Simulation summary

| Formula | Symmetry | Method | Result |
|---|---|---|---|
| LiB24N24 | P2/m | r²SCAN+D4 | volume of the conventional unit cell 429.2 Å³; number of atoms in the cell 49 |
| Cr3Si-type Nb<sub>3</sub>Sb | - | OFR2 | conventional cell volume (Z = 2) 144.6 Å³ |
| ZnInF6 | R-3 | DFT-PBEsol | volume of the unit cell (hexagonal axes) 325.3 Å³; number of atoms in the cell 24 |
| LiHfNiAl | F-43m | DFT-r2SCAN | unit-cell volume 224.8 Å³; number of atoms in the cell 16 |